Calculated properties

Y₂Cu₃Ga₂ intermetallic [C2/m, no. 12]; GAM; cell volume V 261.8 Å³; number of atoms in the cell 14
TaAg₃Po₄ [P4̄3m, no. 215]; r2SCAN+rVV10; unit cell volume (8 atoms) 268.6 Å³; volume per atom 33.57 Å³
ScPtPd₂ intermetallic [P4/mmm, no. 123]; PET-OMat-S (machine-learned potential); cell volume (4 atoms) 64.27 Å³
cuprite (Cu₂O); SevenNet-0 (machine-learned potential); volume of the conventional unit cell 78.49 Å³; number of formula units Z 2; volume per atom 13.08 Å³
W3MoSi8 [P4/mmm]; PET-OMAD-S (machine-learned potential); unit cell volume (12 atoms) 160.2 Å³
ScMo2Al2In2 [Imm2]; HSE06; unit cell volume 254.2 Å³; number of formula units Z 2; volume per atom 18.16 Å³
KNaTl2Cl8 [I-4]; PBEsol; conventional cell volume 674.6 Å³; number of formula units Z 2
CaTiPt₂Ga intermetallic [I4̄m2, no. 119]; PET-MAD-S 1.6 (machine-learned potential); unit cell volume (Z = 2) 192.2 Å³; volume per atom 19.22 Å³
rock-salt HfN; AM05; unit cell volume 90.20 Å³; number of formula units Z 4; volume per atom 11.27 Å³
B1 InN; PBE; unit-cell volume 106.5 Å³; number of formula units Z 4
GeTe [Imm2, no. 44]; optB86b-vdW; unit-cell volume 108.8 Å³; number of formula units Z 2
Sc₄SbS₂ [Cmcm, no. 63]; r2SCAN; unit cell volume 571.6 Å³; number of atoms in the cell 28
Nb2RuZn [P4/mmm]; r2SCAN; volume of the unit cell (Z = 1) 63.82 Å³
Zn₂P₂O₇ [Pmn2₁, no. 31]; r2SCAN; volume of the unit cell (Z = 2) 345.2 Å³
titanium silicide Ti₂Si [P4/nmm, no. 129]; PBEsol; conventional cell volume (Z = 2) 91.66 Å³; volume per atom 15.28 Å³
Ag₂PtCuAl₂ intermetallic [C2, no. 5]; r2SCAN+rVV10 (remark: doubtful: the cells may differ in a second way, such as a distortion that only some of them made, so their differences needn't come from the stated change); conventional cell volume (Z = 2) 182.6 Å³
silver telluride Ag₃Te [I4/mmm, no. 139]; PBEsol; unit-cell volume (Z = 4) 308.4 Å³; volume per atom 19.27 Å³
BaLuPd2P2 [P-3m1]; PBEsol; volume of the conventional unit cell (6 atoms) 122.2 Å³
molybdenum tungsten silicide Mo₃WSi₈ [Immm, no. 71]; CHGNet 0.3.0 (machine-learned potential); cell volume 326.9 Å³; number of formula units Z 2; volume per atom 13.62 Å³
strontium lanthanum aluminum oxide SrLaAlO₄ [I4mm, no. 107]; r2SCAN; unit cell volume (14 atoms) 177.4 Å³; volume per atom 12.67 Å³
rock-salt LaAs [Fm3̄m, no. 225]; r2SCAN; cell volume 238.0 Å³; number of atoms in the cell 8
Ca3B2O4F4 [C2]; r2SCAN+rVV10; unit cell volume (26 atoms) 309.4 Å³
AgAlTe2 [I-42d]; B3LYP; conventional cell volume (16 atoms) 518.7 Å³
BaCuInSi2 [I-4m2]; HSE06; unit cell volume 217.4 Å³; number of formula units Z 2